DFT results

r²SCAN predicts that intermetallic Sc5Hf5Sn6 (Amm2, orthorhombic) has a cell volume V (32 atoms) of 710.1 Å³ and a volume per atom of 22.19 Å³. r²SCAN predicts that intermetallic Y2Rh2Zn (Immm, orthorhombic) has a unit cell volume of 197.9 Å³, a number of atoms in the cell of 10 and a volume per atom of 19.79 Å³.